Computed values

Cd5S2Te3 in R-3m / PET-OMAD-S (machine-learned potential) / bulk modulus 62 GPa
SrMg₃Sn₂ in C2/m / r²SCAN / interband ε2 (0.5 eV) 18 / interband ε2 (0.75 eV) 18 / interband ε2 (1 eV) 16 / interband ε2 (1.25 eV) 18 / interband ε2 (1.5 eV) 22 / interband ε2 (2 eV) 28
amorphous 45Al₂O₃–21.7B₂O₃–33.3SiO₂ (mol%) / r2SCAN+rVV10 (remark: a learned potential made the glass; this method failed its lab check; its conductivities tend to be low) / Allen-Feldman thermal conductivity at 300 K 0.977 W/(m K) / thermal diffusivity at 300 K 0.474 mm²/s
CaGeN₂ in I-42d / HSE06 / calculated band gap 4.0 eV
ordered MgGeAs₁.₅P₀.₅ in C2 / r²SCAN (remark: signs depend on the cell's orientation) / piezoelectric stress coefficient (e34) 0.05 C/m² / piezoelectric stress coefficient (e36) 0.03 C/m²
VNi2Ga on diamond(001) / r²SCAN / interface energy 4.30 J/m²
Ca2PdPt4Ga3 in P-4m2 / r²SCAN / interband ε2 (3 eV) 10 / interband ε2 (5 eV) 6.1
ScMg₂Ir in Cmcm / r²SCAN / quadrupole coupling size (Mg) 8.63 MHz / highest NQR line (Mg) 2.32 MHz
CsAgCu₂Se₂ in C2/m / r2SCAN+rVV10 / hole mass (along b) 0.32 m_e / hole mass (along [101]) 1.4 m_e / hole mass (at 20° from [10−1]) 1.8 m_e
AlB2-type VB₂(0001) surface in P6/mmm, outermost layer 2 B, subsurface V / r²SCAN / work function 6.5 eV; vs expt.: VB2 (P6/mmm): work function 3.88 eV
Ba₄AuZn₃ in Pmm2 / r²SCAN / states at the Fermi level per eV per atom of its element (Ba 5d) 1.22 / states at the Fermi level per eV per atom of its element (Au 5d) 0.058 / states at the Fermi level per eV per atom of its element (Zn 3d) 0.006
Ce₃Os in Pnma / r²SCAN / density 8.97 g/cm³
cubic GaAs(110)/cubic IrP₃(110) / r2SCAN+rVV10 / work of separation 1.70 J/m² / shortest distance across 2.25 Å / interface dipole 0.202 eV
TiTa₃Nb₄ in P4/mmm / r²SCAN (remark: metallic, and in good metals electrons carry most of the heat) / electronic thermal conductivity by Wiedemann Franz at 300 K (PBEsol) 25 W/(m K) / bulk over shear modulus 4.37 / longitudinal sound speed 4.45 km/s / transverse sound speed 1.86 km/s / mean sound speed 2.11 km/s / Debye temperature 240 K / minimum lattice thermal conductivity 0.66 W/(m K)
Li₃SbO₄ in P2/c, C_O, at (0.28, 0.4, 0.51), Wyckoff 4g, synthesis conditions most conducive to this defect / r2SCAN with HSE06 band edges (remark: further charges may be stable) / formation energy with Fermi level in mid gap 5.34 eV
CsKSeF₆ in P312 / HSE06+BSE / binding energy of the lowest direct exciton 2.465 eV / energy of the lowest bright exciton 3.401 eV / refractive index at 589 nm with excitons 1.585
Sc₃Ni₂Ir in P4/mmm / r²SCAN / unscreened plasma energy of free electrons 5.43 eV / least unscreened plasma energy over polarisations 4.98 eV / lowest plasmon 13.26 eV / plasmonic quality −ε1/ε2 at 633 nm 0.37 / sunlight absorbed by an opaque piece 41 % / daylight through a 10 nm film 47 %
YMg₂Pt₄Al in R-3m / r²SCAN / electrons per atom (filled shells, Y 4d) 2.1 / band centre from the Fermi level (filled shells, Y 4d) -2.80 eV / electrons per atom (filled shells, Pt 5d) 9.2 / band centre from the Fermi level (filled shells, Pt 5d) -3.40 eV / electrons per atom (filled shells, Al 3p) 2.4 / band centre from the Fermi level (filled shells, Al 3p) -4.49 eV
VCr₃B₂ in Fmm2, +1.6% uniaxial strain parallel to [001] / rVV10 / density of states within about 0.2 eV of the Fermi level 0.872 states/eV per atom / energy relative to the unstrained cell 3.066 meV/atom / uniaxial stress, positive in tension 6.425 GPa
TaNbRhAu in P4mm / r²SCAN / electrons per atom (filled shells, Ta 5d) 3.8 / band centre from the Fermi level (filled shells, Ta 5d) -2.85 eV / electrons per atom (filled shells, Nb 4d) 4.3 / band centre from the Fermi level (filled shells, Nb 4d) -2.58 eV / electrons per atom (filled shells, Rh 4d) 8.3 / band centre from the Fermi level (filled shells, Rh 4d) -2.92 eV
Ag₂MgGeSe₄ in I-4 / r2SCAN+rVV10 / net magnetic moment 0.0 μB/atom
cubic SrSnO₃ in Pm-3m / r²SCAN / elastic constant (C11) 323 GPa / elastic constant (C12) 88.5 GPa / elastic constant (C44) 92.8 GPa
MoB(114) surface in I4₁/amd / r²SCAN / surface energy 3.1 J/m2
MnGa2SeS3 in P1 / r²SCAN / energy above hull 3 meV/atom / cohesive energy 3.78 eV/atom / density 3.86 g/cm³
calcite LuBO3 in R-3c, temperature: 300 / Boltzmann equation in PBEsol / mean lattice thermal conductivity at 300 K by the Boltzmann equation in PBEsol 7.65 W/(m K) / lattice thermal conductivity in its worst direction at 300 K by the Boltzmann equation in PBEsol 7.47 W/(m K) / ratio of the best direction's lattice thermal conductivity to the worst's at 300 K by the Boltzmann equation in PBEsol 1.07 / mean width of the phonons, as a share of their frequency, at 300 K by the Boltzmann equation in PBEsol 1.90 % / share of the lattice thermal conductivity that is tunnelling between modes at 300 K by the Boltzmann equation in PBEsol 3.03 %
MgCo₂Be₈Si in P-4m2 / r²SCAN / volume 9 Å³/atom
Hg2P2Se6 in C2/c, Sb on Se's site, site 8f at 0.13 0.2 0.61, in the growth that favours it most / r2SCAN+rVV10 with HSE06 band edges (remark: further charges may be stable) / formation energy with Fermi level at valence band top (charge +3) -0.36 eV / formation energy with Fermi level at valence band top (charge +2) 0.47 eV / formation energy with Fermi level at valence band top (charge +1) 0.56 eV / formation energy with Fermi level at valence band top (charge -1) 2.25 eV
KNaRuF6 in P-31c / HSE06 / calculated band gap 2.5 eV
Pb5C3Ge2 in I-4m2 / PET-OMat-S (machine-learned potential) / lowest optical phonon at the zone centre (negative if imaginary) 34.77 cm⁻¹
TlH₂Cl₃ in C2/c / r²SCAN / electron mass (at 6° from c) 0.46 m_e / electron mass (along b) 1.1 m_e / electron mass (at 6° from the normal to the bc plane) 1.4 m_e
Sc4TiN5 in I4/m / r²SCAN / shear modulus 179 GPa / Young's modulus 426 GPa
Ca₂YSnO in P4/mmm / r²SCAN / mean Bader basin volume (Ca) 14.1 Å³ / mean Bader basin volume (Y) 18.4 Å³ / mean Bader basin volume (Sn) 48.0 Å³ / mean Bader basin volume (O) 14.8 Å³